Calculated properties

[rVV10] C₁₂H₄F₄Cl₂Se₂ [P1̄, triclinic]: volume = 13.3 Å³ per atom
[r²SCAN] Na₃Cu₂O₄ (sodium copper oxide) [P2₁/c, monoclinic]: volume = 13.1 Å³ per atom
[PET-OMAD-S (machine-learned potential)] Pb₃MgSe₄ (lead magnesium selenide) [R3̄m, rhombohedral], -0.75% uniaxial strain along [1-100]: volume = 26.3 Å³ per atom
[WC] cubic perovskite RbPbCl3 [Pm-3m]: volume = 35.9 Å³ per atom